Computed values

Calculations on trigonal CsCdCrCl6 (P312, #149) with r²SCAN+U+rVV10 yield an effective mass of electrons in the (001) plane of 39 mₑ and a me*[001] of 35 mₑ.
With r²SCAN, we obtain for the (001) surface of CdGeN2 (I-42d) (ending in half a plane of N over CdGe) an energy of occupied surface states above the valence band maximum of 0.59 eV, an empty surface state depth below EC of 0.15 eV and an isotropic part of the surface stress tensor (positive for tension) of 1.1 N/m.
Calculations on Heusler Ru2HfSn (Fm-3m, #225) with HSE yield a lattice parameter a of 6.374 Å.
With optB88-vdW, we obtain for trigonal HfSSe (P3m1, #156) (at a pressure of 4 GPa) a calculated energy band gap of 0.2 eV.
With r²SCAN+rVV10, we obtain for rhombohedral Na3Tm3TeSe8 (R-3m, #166) a valence-band hole effective mass within the ab plane of 0.68 mₑ and a mh* (∥ c) of 2.8 mₑ.
With r²SCAN, we obtain for tetragonal PdPtAuZn (P4mm, #99) an interband ε2 at 0.5 eV of 27, an interband ε2 at 0.75 eV of 17, an interband ε2 at 1 eV of 15, an interband ε2 at 1.25 eV of 16, an interband ε2 at 1.5 eV of 20 and an interband ε2 at 2 eV of 19.
Calculations on tetragonal NbCoIrGa (I-4m2, #119) with r²SCAN yield a formation energy from the elements of -0.4 eV/atom.
With r²SCAN, we obtain for monoclinic Zr3Zn2 (C2/m, #12) a bare Drude plasma energy of 2.05 eV, a smallest eigenvalue of the unscreened plasma frequency tensor of 1.84 eV, a lowest volume plasmon energy Ep of 15.10 eV, a solar absorptance at zero transmittance of 42 %, a visible light transmittance of a 10 nm film of 20 % and a width of the energy range where the principal components of Re ε differ in sign of 0.00 eV.
Calculations on triclinic cadmium pyrophosphate (Cd2P2O7) (P-1, #2) with r²SCAN yield a C24 of -22.7 GPa, a C25 of -5.3 GPa, a C26 of -14.4 GPa, a C34 of -22.9 GPa, a C35 of 2.0 GPa and a C36 of -13.9 GPa.
Calculations on monoclinic LiMnBr3 (P21/m, #11) with r²SCAN+SOC yield a magnetic anisotropy constant K of 0.13 MJ/m³ and a magnetocrystalline anisotropy (MCA) of 0.10 meV per magnetic atom.
With r²SCAN, we obtain for phi-Mn3Al10 an rms atomic displacement of manganese per Cartesian direction at 0 K of 0.039 Å and an rms atomic displacement of aluminum per Cartesian direction at 0 K of 0.053 Å.
With r²SCAN+rVV10, we obtain for a film of CuInTe2(110) on InGaSb2(112) [zincblende (110)], fit 2 (remark: not checked against measurements) a valence band offset ΔEv (positive if lower in InGaSb2) of -0.16 eV and a conduction band offset ΔEc (positive if lower in InGaSb2) of 0.28 eV.
Calculations on monoclinic RbPr(CO3)2 (C2/c, #15) with r²SCAN (remark: 4f levels left out) yield a distance to the convex hull of 0.0 meV atom⁻¹ and a mass per unit volume of 3.91 g cm⁻³.
Calculations on brownmillerite Sr2In2O5 (biaxially strained by -2.4% in the (100) plane) with LDA yield a calculated energy band gap of 0.8 eV.
Calculations on orthorhombic Sc2Mn5B4 (Fmmm, #69) with r²SCAN yield a D(EF) of 0.40 per eV per atom.
Calculations on tetragonal Cd3SSe2 (I-4m2, #119) with Stillinger-Weber (force field) yield a lowest zone-centre optic mode frequency (negative when imaginary) of 87.55 cm-1.